We ran DFT-r2SCAN on SrLaAgTe3 in Pnma and found that its magnetic moment is 0.00 μB/formula unit.

When chromium selenide bromide in Pmmn is calculated with r2SCAN+rVV10 (remark: the magnetic order is undecided), the magnetic moment is 3.0 μB/formula unit.

When UAsS in I4/mmm is calculated with PBEsol+SOC (remark: doubtful), the magnetic moment is 1.51 μB/formula unit.

We ran optB86b-vdW on Y₃C₂ in P3̄m1 and found that its magnetic moment is 0.00 μB/formula unit.

We ran DFT-PBE on Sn₄Ni₈La₃ in P6₃mc and found that its total spin moment is 0.00 μB/formula unit.

We ran r2SCAN+D4 on CuLuSe₂ in P3m1 and found that its magnetic moment is 0.00 μB/formula unit.

When BiCrCl6 in C2 is calculated with rVV10 (remark: other calculations of this phase find no net moment), the total spin moment per formula unit is 3.00 μB.

We ran DFT-PBE on Sn₇Ir₄Sb₆ in R3̄ and found that its magnetic moment is 0.00 μB per formula unit.

We ran DFT-r2SCAN on GaSc₂O₄ in P3̄ and found that its total spin moment is 0.00 μB per formula unit.

When VZnO₃ in Cmcm is calculated with PBEsol+U+SOC, the magnetic moment is 1.0 μB per formula unit.

We ran SOGGA on SnFe₅ in P3̄m1 and found that its magnetic moment is 11.82 μB per formula unit.

We ran r2SCAN+U on Y2FeRuO7 in Imma and found that its total magnetic moment is 2.00 μB per formula unit.